In4TeSe2S (Pm)
functional: MACE-MPA-0+D3(BJ) (machine-learned potential)
cell volume V (8 atoms): 244.6 Å³
volume per atom: 30.58 Å³

LaIrGa2Al4 (P4/mmm, tetragonal)
functional: DFT (r2SCAN)
cell volume V: 150.2 Å³
number of atoms in the cell: 8

Sn2P2Se6 (P21/c, monoclinic)
functional: r2SCAN+rVV10
cell volume V (20 atoms): 516.8 Å³
volume per atom: 25.84 Å³

CuAsF4 (R-3m, rhombohedral)
functional: SevenNet-0 (machine-learned potential)
cell volume V (hexagonal axes): 225.3 Å³
number of formula units Z: 3
volume per atom: 12.52 Å³

SrMg2Ga6 (Immm, orthorhombic)
functional: DFT (r2SCAN)
cell volume V (Z = 2): 376.2 Å³
volume per atom: 20.90 Å³

TaW2Ti (C2/m, monoclinic)
functional: SevenNet-l3i5 (machine-learned potential)
cell volume V (Z = 2): 133.5 Å³

Y8C3O2 (C2/m, monoclinic)
functional: r2SCAN+rVV10
cell volume V (26 atoms): 509.9 Å³
volume per atom: 19.61 Å³

AgScO2 (P63/mmc, hexagonal)
functional: DFT (PBE)
cell volume V: 112.9 Å³
number of atoms in the cell: 8

SnGe2SeTe2 (P-3m1)
functional: DFT (LDA)
cell volume V: 152.7 Å³
number of atoms in the cell: 6

Sn3CdO4 (Amm2, orthorhombic)
functional: rVV10
cell volume V: 293.1 Å³
number of formula units Z: 2
volume per atom: 18.32 Å³

TiTaNbN3 (Imm2, orthorhombic)
functional: SevenNet-0 (machine-learned potential)
cell volume V (Z = 2): 126.6 Å³

Na2FeF5 (C2/c, monoclinic)
functional: r2SCAN+U
cell volume V (Z = 4): 424.6 Å³
volume per atom: 13.27 Å³